Crystal & Space group & Method & Result \\
\hline
tetragonal strontium magnesium lithium silicide (SrMgLiSi$_2$) & P4$_2$/mmc & DFT-PBEsol & unit cell volume (10 atoms) 211.6 Å³; volume per atom 21.16 Å³ \\
tetragonal Ga1 Hg1 Na1 O4 Zn1 & I-4 & DFT-PBEsol & volume of the conventional unit cell (16 atoms) 218.4 Å³; volume per atom 13.65 Å³ \\
TaTe5 & Cmcm & vdW-DF3-opt2 & conventional cell volume (Z = 4) 729.1 Å³ \\
orthorhombic C2 Ge1 Si3 & Pmm2 & PET-OMat-S (machine-learned potential) & cell volume 160.7 Å³; number of formula units Z 2 \\
rhombohedral As1 Br1 Cd1 Zn1 & R3m & MACE-MPA-0 (machine-learned potential) & cell volume V (hexagonal axes, 12 atoms) 369.7 Å³ \\
orthorhombic zirconium niobium boride (ZrNbB$_3$) & Cmcm & DFT (r2SCAN) & cell volume V (Z = 4) 214.6 Å³ \\
tetragonal Ge1 Mg1 P2 & P-4m2 & DFT-PBEsol & volume of the unit cell 87.33 Å³; number of formula units Z 1 \\
orthorhombic tin silicide (SnSi$_3$) & Imm2 & DFT-PBEsol & volume of the unit cell 370.8 Å³; number of formula units Z 4 \\
orthorhombic B5 C4 K2 N3 & Amm2 & r²SCAN+rVV10 & unit cell volume 423.4 Å³; number of formula units Z 2; volume per atom 15.12 Å³ \\
orthorhombic calcium cadmium oxide (CaCd$_2$O$_3$) & Cmmm & DFT (r2SCAN) & unit cell volume 179.3 Å³; number of formula units Z 2 \\
hexagonal Na-Pd compound NaPd$_2$ & P6$_3$/mmc & DFT (r2SCAN) & unit cell volume (Z = 4) 213.4 Å³ \\
monoclinic Ge2 Pd1 Pt3 Si2 & Pm & PET-MAD-S 1.6 (machine-learned potential) & unit-cell volume 125.8 Å³; number of atoms in the cell 8 \\